La6Bi3Sb2Te [C2/m]
functional: r2SCAN+rVV10
partial DOS of La 5d states at E<sub>F</sub> per eV and La atom: 0.35
partial DOS of La 4f states at E<sub>F</sub> per eV and La atom: 0.048
partial DOS of Bi 6s states at E<sub>F</sub> per eV and Bi atom: 0.001
partial DOS of Bi 6p states at E<sub>F</sub> per eV and Bi atom: 0.063
partial DOS of Sb 5s states at E<sub>F</sub> per eV and Sb atom: 0.001
partial DOS of Sb 5p states at E<sub>F</sub> per eV and Sb atom: 0.056

BaMgAlGe<sub>2</sub> [I-4m2, No. 119]
functional: DFT (r2SCAN)
partial DOS of Ba 5d states at E<sub>F</sub> per eV and Ba atom: 0.35
partial DOS of Al 3p states at E<sub>F</sub> per eV and Al atom: 0.17
partial DOS of Ge 4s states at E<sub>F</sub> per eV and Ge atom: 0.058
partial DOS of Ge 4p states at E<sub>F</sub> per eV and Ge atom: 0.54

Zr3Co4Ga2 [C2/m]
functional: DFT (r2SCAN)
partial DOS of Zr 4d states at E<sub>F</sub> per eV and Zr atom: 0.68
partial DOS of Co 3d states at E<sub>F</sub> per eV and Co atom: 0.70
partial DOS of Ga 4s states at E<sub>F</sub> per eV and Ga atom: 0.016
partial DOS of Ga 4p states at E<sub>F</sub> per eV and Ga atom: 0.31